Simulation summary

Task: estimate the r2SCAN+rVV10 and r2SCAN result for orthorhombic Ba<sub>2</sub>MgSe<sub>3</sub> (space group Pnma).
Answer: Fröhlich α (electrons) 1.84, conduction-band polaron binding energy 43 meV, polaron mass for electrons 0.65 m_0, hole Fröhlich coupling constant 2.60, h⁺ polaron binding energy 63 meV and polaron-renormalized hole effective mass 1.7 m_0

Q: What does DFT-r2SCAN give for scheelite-type sodium perrhenate?
A: The Fröhlich α (electrons) is 7.02, the hole Fröhlich coupling constant is 7.70 and the effective LO phonon energy ħω_LO is 38 meV.

Q: What does r2SCAN+rVV10 and r2SCAN give for TlDySe2 (space group R-3m)?
A: The Fröhlich α (electrons) is 1.93, the conduction-band polaron binding energy is 39 meV, the polaron mass for electrons is 0.92 m_0, the hole Fröhlich coupling constant is 1.22, the h⁺ polaron binding energy is 25 meV and the polaron-renormalized hole effective mass is 0.33 m_0.

Task: estimate the DFT-r2SCAN result for LaY7O12 (space group I212121).
Answer: Fröhlich α (electrons) 2.03, conduction-band polaron binding energy 149 meV, polaron mass for electrons 0.89 m_0, hole Fröhlich coupling constant 6.12 and effective LO phonon energy ħω_LO 71 meV